DFT results

At the DFT-HSE06 level, Ba$_2$SrZn$_2$ (P-3m1, No. 164) shows a volume of the conventional unit cell of 200.7 Å³, a number of formula units Z of 1 and a volume per atom of 40.14 Å³.
According to DFT-r2SCAN, Ca2Pt4InSn3 (P-4m2) has a unit-cell volume of 222.4 Å³ and a number of atoms in the cell of 10.
At the PET-MAD-S 1.6 (machine-learned potential) level, GaAlP$_2$ (Cm, No. 8) shows a unit cell volume of 490.5 Å³ and a number of formula units Z of 6.
According to DFT-r2SCAN, Rh$_4$PdB$_2$ (Ima2, No. 46) has a unit cell volume (28 atoms) of 340.5 Å³ and a volume per atom of 12.16 Å³.
At the Tersoff (force field) level, Ge$_5$Si (I-4m2, No. 119) shows a conventional cell volume of 266.0 Å³ and a number of atoms in the cell of 12.
At the DFT-HSE06 level, pre-perovskite PbTiO3 (I4/m) shows a volume of the unit cell (Z = 8) of 591.6 Å³ and a volume per atom of 14.79 Å³.
According to DFT-PBE, NaLiTaNbO$_6$ (R3, No. 146) has a cell volume (hexagonal axes, 30 atoms) of 352.4 Å³ and a volume per atom of 11.75 Å³.
According to DFT (LDA), SnBiTe$_3$ (R-3, No. 148) has a unit cell volume (hexagonal axes, Z = 6) of 1013 Å³.
At the DFT-r2SCAN level, BaCrMnAs2 (Cccm) shows a unit-cell volume (20 atoms) of 457.2 Å³ and a volume per atom of 22.86 Å³.
At the r2SCAN+rVV10 level, SOF$_4$ (Imm2, No. 44) shows a unit cell volume (12 atoms) of 159.2 Å³ and a volume per atom of 13.27 Å³.
According to OFR2, Li$_4$ZrS$_4$ (I-42m, No. 121) has a unit cell volume of 384.0 Å³, a number of atoms in the cell of 18 and a volume per atom of 21.34 Å³.
According to DFT-r2SCAN, Cu3Sn (P63/mmc) has a volume of the conventional unit cell (8 atoms) of 112.3 Å³ and a volume per atom of 14.04 Å³.
At the r2SCAN-L level, MoW$_2$H$_3$ (Cmcm, No. 63) shows a unit cell volume of 212.2 Å³ and a number of formula units Z of 4.
According to DFT-HSE06, RbKNaTiOF$_5$ (Imm2, No. 44) has a unit cell volume of 303.5 Å³ and a number of atoms in the cell of 20.
According to optB88-vdW, Ta$_2$W$_5$ (R-3m, No. 166) has a unit-cell volume (hexagonal axes) of 348.2 Å³ and a number of atoms in the cell of 21.
According to r2SCAN+rVV10, Rb$_2$AgPS$_4$ (Fddd, No. 70) has a cell volume V of 1802 Å³ and a number of formula units Z of 8.
At the DFT-r2SCAN level, MnFe$_3$Ga$_2$ (C2/c, No. 15) shows a cell volume (48 atoms) of 602.9 Å³.
At the r2SCANh level, Be$_3$P$_2$ (Ibam, No. 72) shows a volume of the unit cell of 270.4 Å³ and a number of formula units Z of 4.
According to DFT-r2SCAN, CaMgGe$_2$ (Pnma, No. 62) has a conventional cell volume (16 atoms) of 357.6 Å³.
At the PBEsol+D3(BJ) level, In2Ga2TeSeS2 (Cm) shows a unit-cell volume of 410.2 Å³, a number of formula units Z of 2 and a volume per atom of 25.64 Å³.
According to r2SCAN+rVV10, In$_2$Se$_3$ (Cm, No. 8) has a unit cell volume of 1891 Å³ and a number of atoms in the cell of 70.
According to r2SCAN+D3(BJ), La$_3$LuCu$_4$O$_4$ (I4mm, No. 107) has a unit cell volume (Z = 2) of 444.0 Å³ and a volume per atom of 18.50 Å³.
According to DFT-r2SCAN, La$_2$ZrS$_5$ (Pbam, No. 55) has a unit cell volume (Z = 2) of 367.4 Å³ and a volume per atom of 22.96 Å³.
According to Stillinger-Weber (force field), Zn$_3$STe$_2$ (F222, No. 22) has a volume of the conventional unit cell (24 atoms) of 611.7 Å³.